Pt2RuLa5 (space group C2/m, No. 12)
functional: r2SCAN meta-GGA
E above hull: 56 meV atom⁻¹
cohesive energy of the solid: 5.40 eV atom⁻¹
electronic density of states at the Fermi level N(EF): 0.73 per eV per atom
bare Sommerfeld coefficient: 13.76 mJ/(mol K²)
density ρ: 7.58 g/cc
formation energy per atom including spin-orbit coupling: -0.709 eV atom⁻¹

Zn5Cu (space group Amm2, No. 38)
functional: r2SCAN meta-GGA
E above hull: 7 meV atom⁻¹
cohesive energy of the solid: 1.93 eV atom⁻¹
electronic density of states at the Fermi level N(EF): 0.18 per eV per atom
bare Sommerfeld coefficient: 2.52 mJ/(mol K²)
density ρ: 8.03 g/cc

PdMg (space group P4/mmm, No. 123)
functional: r2SCAN meta-GGA
E above hull: 0.0 meV atom⁻¹
cohesive energy of the solid: 3.62 eV atom⁻¹
electronic density of states at the Fermi level N(EF): 0.34 per eV per atom
bare Sommerfeld coefficient: 1.58 mJ/(mol K²)
density ρ: 6.92 g/cc

Ga2Ag4Ca (space group P42/mnm, No. 136)
functional: r2SCAN meta-GGA
E above hull: 49 meV atom⁻¹
cohesive energy of the solid: 2.96 eV atom⁻¹
electronic density of states at the Fermi level N(EF): 0.36 per eV per atom
bare Sommerfeld coefficient: 6.02 mJ/(mol K²)
density ρ: 7.49 g/cc

InSr8 (space group I4/mmm, No. 139)
functional: r2SCAN meta-GGA
E above hull: 84 meV atom⁻¹
cohesive energy of the solid: 1.93 eV atom⁻¹
electronic density of states at the Fermi level N(EF): 0.78 per eV per atom
bare Sommerfeld coefficient: 16.56 mJ/(mol K²)
density ρ: 3.10 g/cc

CrB4 (space group Immm, No. 71)
functional: r2SCAN meta-GGA
E above hull: 9 meV atom⁻¹
cohesive energy of the solid: 5.91 eV atom⁻¹
electronic density of states at the Fermi level N(EF): 0.09 per eV per atom
bare Sommerfeld coefficient: 1.00 mJ/(mol K²)
density ρ: 4.30 g/cc
experimental value: CrB4 (Pnnm): density 4.25 g/cm³ (theoretical density)

SnAl2Rh5Y2 (space group P4/mbm, No. 127)
functional: r2SCAN meta-GGA
E above hull: 65 meV atom⁻¹
cohesive energy of the solid: 5.51 eV atom⁻¹
electronic density of states at the Fermi level N(EF): 0.15 per eV per atom
bare Sommerfeld coefficient: 3.5 mJ/(mol K²)
density ρ: 8.45 g/cc
formation energy per atom including spin-orbit coupling: -0.915 eV atom⁻¹

In3Mg2Sr3 (space group Immm, No. 71)
functional: r2SCAN meta-GGA
E above hull: 103 meV atom⁻¹
cohesive energy of the solid: 2.36 eV atom⁻¹
electronic density of states at the Fermi level N(EF): 0.40 per eV per atom
bare Sommerfeld coefficient: 7.60 mJ/(mol K²)
density ρ: 4.53 g/cc

Y4SiS3 (space group Pm-3m, No. 221)
functional: r2SCAN meta-GGA
E above hull: 11 meV atom⁻¹
cohesive energy of the solid: 5.74 eV atom⁻¹
electronic density of states at the Fermi level N(EF): 0.30 per eV per atom
bare Sommerfeld coefficient: 5.76 mJ/(mol K²)
density ρ: 4.50 g/cc

PuUMn2O8 (space group Cmmm, No. 65)
functional: r2SCAN+U
E above hull: 105 meV atom⁻¹
electronic density of states at the Fermi level N(EF): 0.18 per eV per atom
bare Sommerfeld coefficient: 5.0 mJ/(mol K²)
density ρ: 7.88 g/cc
density of states at the Fermi energy including spin-orbit interaction: 0.16 per eV per atom

Pd8BiAs2 (space group P-1)
functional: r2SCAN meta-GGA
E above hull: 0.0 meV atom⁻¹
cohesive energy of the solid: 4.06 eV atom⁻¹
electronic density of states at the Fermi level N(EF): 0.32 per eV per atom
bare Sommerfeld coefficient: 8.2 mJ/(mol K²)
density ρ: 11.26 g/cc
formation energy per atom including spin-orbit coupling: -0.322 eV atom⁻¹

PtCoLa4 (space group C2/c, No. 15)
functional: r2SCAN meta-GGA
E above hull: 54 meV atom⁻¹
cohesive energy of the solid: 4.80 eV atom⁻¹
electronic density of states at the Fermi level N(EF): 0.74 per eV per atom
bare Sommerfeld coefficient: 10.50 mJ/(mol K²)
density ρ: 7.51 g/cc
formation energy per atom including spin-orbit coupling: -0.436 eV atom⁻¹